Simulation summary

RhNiSr2Ge2 in Ibam, No. 72; r2SCAN+rVV10; bulk interlayer spacing 8.81 angstrom; closest atomic contact between neighboring layers 4.44 angstrom